Au7P10I [P-31m, #162], electrons by r²SCAN with spin–orbit coupling (remark: The undoped crystal's own electrons and holes change the coefficient by 10 μV/K or more up to 10¹⁸ per cm³ at 600 K and up to 10¹⁹ at 900 K, and the second set's often at heavier doping and lower temperature too. Those values hang on the gap, and on giving electrons and holes the same relaxation time. r2SCAN usually makes a gap too narrow. HSE06 gives these bands a gap of 0.83 eV) => peak τ-scaled power factor σS²/τ at 300 K under the constraint abs(S) ≥ 100 μV K⁻¹ 3.1 ×10¹⁰ W/(m K² s), peak τ-scaled power factor σS²/τ at 600 K under the constraint abs(S) ≥ 100 μV K⁻¹ 11 ×10¹⁰ W/(m K² s)
HfNbCAs [P63mc] by r2SCAN => reflectivity (450 nm) 42 %, reflectivity (550 nm) 46 %, reflectivity (633 nm) 51 %, reflectivity (650 nm) 53 %
C49 ZrSi2 (010)/monoclinic V2O5 (001) junction by r²SCAN+rVV10 => minimum atom–atom distance between film and substrate 1.72 Å, interface dipole barrier -3.76 eV
Ca3Au8Sn [R3m, #160] by r2SCAN => interband imaginary permittivity ε″ at 3 eV 8.9, interband imaginary permittivity ε″ at 5 eV 5.1
rhombohedral BaSnF6 (11-20)/orthorhombic Ag3PS4 (010) by r²SCAN+rVV10 with HSE06 band edges => band offset VBM(BaSnF6) − VBM(Ag3PS4) -4.91 eV, band offset CBM(BaSnF6) − CBM(Ag3PS4) 0.549 eV
KRhZnH6 [P312, #149] by r2SCAN => Vzz(K) -2.21 ×10²¹ V/m², asymmetry parameter η of the K EFG tensor 0.00, absolute value of the nuclear quadrupole coupling constant of potassium 3.22 MHz, highest nuclear quadrupole resonance frequency of potassium 1.61 MHz, Vzz(Rh) 2.75 ×10²¹ V/m², asymmetry parameter η of the Rh EFG tensor 0.00
BaLuYSn2Se [Pmmn, #59] by r²SCAN+rVV10 => rigidity modulus 28 GPa, E-modulus 74 GPa
CdAlSbTe [R3m, #160] by HSE06 => calculated minimum vertical gap between the valence and conduction bands 1.70 eV, crystal density 5.05 g/cm3, energy relative to competing phases 21 meV per atom
orthorhombic calcium zirconate, neutral missing calcium atom, Ca-rich by r2SCAN => energy of formation 9.94 eV
MnCu4In [F-43m, #216] by r2SCAN => net magnetization 0.59 T, electron spin polarisation at εF 30 %
orthorhombic Sr2PdO3 (001)/tetragonal Th2N2Te (103) junction by r²SCAN+rVV10 => separation work 0.902 J/m^2, minimum atom–atom distance between film and substrate 2.45 Å, interface dipole barrier -1.90 eV
Ba3P6O6N8 [P-3, #147] by r2SCAN => static εr 10.6